DFT results

HfMnGe in P-62m, transition: Curie by r2SCAN disordered spins → mean-field Curie temperature from disordered spins 1547 K